La4As2PS (space group P2/m); r2SCAN+rVV10; lightness (L*) 62; redness (a*) 1; colour coordinate b* 1; C* (CIELAB color) 1
AgAu3In (space group P21/m); r2SCAN; lightness (L*) 90; redness (a*) 1; colour coordinate b* 10; C* (CIELAB color) 10
Al9CaNi (space group P63/mmc); r2SCAN; lightness (L*) 87; redness (a*) 1; colour coordinate b* -4; C* (CIELAB color) 4
N4Nb3Ti (space group Pm-3m); r2SCAN; lightness (L*) 96; redness (a*) -2; colour coordinate b* 7; C* (CIELAB color) 7
CaIn2Pd2 (space group P4/nmm); r2SCAN; lightness (L*) 88; redness (a*) -5; colour coordinate b* 15; C* (CIELAB color) 16
AgSb (space group C2/m); r2SCAN; lightness (L*) 77; redness (a*) -1; colour coordinate b* -4; C* (CIELAB color) 4
Ho5NiPb3 (space group P63/mcm); r2SCAN; lightness (L*) 74; redness (a*) 4; colour coordinate b* -5; C* (CIELAB color) 6
RhIr8 (space group I4/mmm); r2SCAN; lightness (L*) 89; redness (a*) 1; colour coordinate b* -1; C* (CIELAB color) 1
LaMn4P12 (space group Im-3); r2SCAN; lightness (L*) 74; redness (a*) -3; colour coordinate b* -2; C* (CIELAB color) 4
AuBaGeSi2Sr (space group Fmmm); r2SCAN; lightness (L*) 72; redness (a*) -2; colour coordinate b* 2; C* (CIELAB color) 3
Pd3Sc2Sn2 (space group R3m); r2SCAN; lightness (L*) 73; redness (a*) 6; colour coordinate b* 8; C* (CIELAB color) 10
Sr2Sc2Sb2S (space group I4/mmm); r2SCAN+rVV10; lightness (L*) 65; redness (a*) 0.00; colour coordinate b* -3; C* (CIELAB color) 3
Ge3NbPd2 (space group Pmc21); r2SCAN; lightness (L*) 76; redness (a*) 0.00; colour coordinate b* 2; C* (CIELAB color) 2
Ti4PdZn (space group P4/mmm); r2SCAN; lightness (L*) 82; redness (a*) -4; colour coordinate b* 5; C* (CIELAB color) 7
CoIrLa6Rh2 (space group R3); r2SCAN; lightness (L*) 76; redness (a*) -1; colour coordinate b* 1; C* (CIELAB color) 1
Ti4NiIr (space group P4/mmm); r2SCAN; lightness (L*) 81; redness (a*) -3; colour coordinate b* 4; C* (CIELAB color) 5